First-principles data

* CrRh5As (P4/mmm): r2SCAN mean net atomic charge of Cr from Bader analysis 1.07 e, mean net atomic charge of Rh from Bader analysis -0.23 e, mean net atomic charge of As from Bader analysis 0.09 e